crystal & symmetry & theory & result \\
\hline
pyrite-type ruthenium disulfide & - & HSE06 with spin-orbit coupling where it matters, at 300 K & HSE06 hole DOS mass 9.22 m₀ \\
Sr2Cd2SbAsF2 & P4mm & HSE06 with spin-orbit coupling where it matters, at 300 K & HSE06 hole DOS mass 1.10 m₀ \\
tetragonal TlInCl$_2$ & P4/mmm & HSE & HSE06 hole DOS mass 0.68 m₀; valence-band N$_v$*K* at the HSE06 level 2.4; smallest principal hole effective mass (HSE06) 0.33 m₀; HSE06-calculated hole mass m$_h$ along the highest-mass direction 0.55 m₀; minimum same-k energy spacing between the topmost valence band and the next near the valence band maximum in HSE06 2.00 eV; assured hole Fermi surface complexity factor (HSE06) 1.3 \\